Calculated properties

NaCuPuTe3 (Cmcm, No. 63) by r2SCAN+rVV10 => band centre from the valence band top (filled shells, Te 5s) -10.62 eV, electrons per atom (filled shells, Te 5p) 4.5, band centre from the valence band top (filled shells, Te 5p) -2.17 eV
In5Bi3 (110) (I4/mcm, No. 140) by r2SCAN+rVV10 => work function 4.00 eV
SrFeBP2O8(OH)2 (C2/c, No. 15) by r2SCAN+U => nearest neighbours (H–O) 0.99 Å, nearest neighbours (B–O) 1.46 Å, nearest neighbours (P–O) 1.50 Å, nearest neighbours (Fe–O) 1.99 Å, nearest neighbours (Sr–O) 2.55 Å
FeAsO4 (iron(III) arsenate) (Imma, No. 74) by r2SCAN+U and HSE06 => electronic permittivity 3.57, ionic permittivity 6.58, refractive index 1.89, birefringence 0.117, reflectance below the gap 0.095, electronic polarisability 8.83 Å³ per formula unit
half-Heusler TaCoSn (F-43m, No. 216), mobile electrons by HSE06 with spin–orbit coupling => Seebeck coefficient at 300 K (doping 1e+18 per cm³) -565 μV/K, Seebeck coefficient at 300 K (doping 1e+19 per cm³) -368 μV/K, Seebeck coefficient at 300 K (doping 1e+20 per cm³) -182 μV/K, Seebeck coefficient at 300 K (doping 1e+21 per cm³) -57 μV/K
CoMo2Sb2O10 (C2/c) by r2SCAN+U => bulk modulus 46 GPa
glassy Si18B8.3P5.9Zn2.4O65.5 by r2SCAN+rVV10 (remark: a learned potential made the glass; this method failed its lab check; its conductivities tend to be low) => Allen-Feldman thermal conductivity (100 K) 0.380 W/(m K), Allen-Feldman thermal conductivity (150 K) 0.511 W/(m K), Allen-Feldman thermal conductivity (200 K) 0.604 W/(m K), Allen-Feldman thermal conductivity (250 K) 0.674 W/(m K), Allen-Feldman thermal conductivity (400 K) 0.803 W/(m K), Allen-Feldman thermal conductivity (500 K) 0.853 W/(m K)
Ag2MnAuCl8 (P-1, No. 2) by r2SCAN+U => field gradient Vzz (Ag) 1.32 ×10²¹ V/m², field gradient's asymmetry (Mn) 0.53
DyAuAl (Pnma, No. 62) by r2SCAN meta-GGA => formation energy -0.89 eV/atom
Y2PaMoO8 (Cmmm, No. 65) by r2SCAN shifted to the HSE06 gap => refractive index at 589 nm (along a) 2.25, refractive index at 589 nm (along b) 2.04, refractive index at 589 nm (along c) 2.23
CaBi2O5 (Cmcm), holes by r2SCAN with spin–orbit coupling (remark: The undoped crystal's own electrons and holes change the coefficient by 10 μV/K or more up to 10²¹ per cm³ at 300 K, up to 10²¹ at 600 K and up to 10²¹ at 900 K, and the second set's often at heavier doping and lower temperature too. Those values, of which some even have their sign reversed, hang on the overlap, and on giving electrons and holes the same relaxation time. r2SCAN can close a real gap. HSE06 gives these bands no gap) => Seebeck coefficient at 900 K (doping 1e+18 per cm³) -6 μV/K, Seebeck coefficient at 900 K (doping 1e+19 per cm³) -6 μV/K, Seebeck coefficient at 900 K (doping 1e+20 per cm³) -6 μV/K
AuOF (R-3), electrons by r2SCAN with spin–orbit coupling => highest power factor over relaxation time (300 K) 8.7 ×10¹⁰ W/(m K² s), highest power factor over relaxation time (600 K) 13 ×10¹⁰ W/(m K² s), highest power factor over relaxation time (900 K) 15 ×10¹⁰ W/(m K² s)
V3Al2 (C2/c, No. 15) by r2SCAN meta-GGA => mean interband ε2 from 800 to 2500 nm 42
ordered LiSn0.5Ge0.5Cl3 (R3, No. 146) by HSE06 hybrid DFT => computed least direct gap 4.81 eV, computed band gap with spin-orbit coupling 4.73 eV, computed least direct gap with spin-orbit coupling 4.78 eV
Cu3Au-type MnNi3 by PET-OMat-S (machine-learned potential) => lowest optical phonon at the zone centre (negative if imaginary) 211.1 cm⁻¹
Ba3NiIr2O9 (P63/mmc) by r2SCAN meta-GGA => mean field temperature 365 K, Curie Weiss temperature 357 K, magnon bandwidth 203 meV